First-principles data

1. TaNb$_6$VSe$_4$ [I4mm]: HSE06+D3(BJ) cell volume V 406.4 Å³, number of formula units Z 2
2. Ca2Fe5O10 [C2/m]: r2SCAN+U+rVV10 cell volume V 419.2 Å³, number of atoms in the cell 34, volume per atom 12.33 Å³
3. Ni$_5$FeCo$_4$ [P4/mmm]: MEAM (force field) cell volume V 112.2 Å³, number of formula units Z 1, volume per atom 11.22 Å³
4. Ba2ZnAsSb [Cmc21]: PET-OMat-S (machine-learned potential) cell volume V (20 atoms) 688.1 Å³
5. V5Nb3 [P4/mmm]: DFT-r2SCAN cell volume V 120.8 Å³, number of atoms in the cell 8, volume per atom 15.10 Å³
6. C54 TiSi$_2$ [Fddd]: DFT-PBE cell volume V 339.9 Å³, number of formula units Z 8, volume per atom 14.16 Å³
7. CaIrZnAl [C2/m]: DFT-r2SCAN cell volume V 313.8 Å³, number of atoms in the cell 16, volume per atom 19.61 Å³
8. Rh$_8$Cu [I4/mmm]: r2SCAN+D3(BJ) cell volume V (18 atoms) 240.8 Å³, volume per atom 13.38 Å³